According to hybrid DFT (HSE06), 3R-LaCuO2 (biaxial ε∥ = -2.4%, (0001) plane) has a calculated smallest direct gap of 4.057 eV, an energy relative to the unstrained cell of 12.09 meV/atom and a mean in-plane stress, positive in tension of -4.572 GPa.